First-principles data

Q: What does r2SCAN+rVV10 give for Zn2CdSe3 (space group Cc)?
A: The heat capacity at 50 K and constant volume is 54.6 J/(mol K), the heat capacity at 100 K and constant volume is 103.2 J/(mol K), the heat capacity at 200 K and constant volume is 135.0 J/(mol K), the heat capacity at 298 K and constant volume is 142.8 J/(mol K), the heat capacity at 600 K and constant volume is 147.6 J/(mol K) and the heat capacity at 1000 K and constant volume is 148.8 J/(mol K).

Q: What does DFT (r2SCAN) give for Ba3SrSn2 (space group Ibam)?
A: The heat capacity at 50 K and constant volume is 101.4 J/(mol K), the heat capacity at 100 K and constant volume is 133.8 J/(mol K), the heat capacity at 200 K and constant volume is 145.2 J/(mol K), the heat capacity at 298 K and constant volume is 147.6 J/(mol K), the heat capacity at 600 K and constant volume is 149.4 J/(mol K) and the heat capacity at 1000 K and constant volume is 149.4 J/(mol K).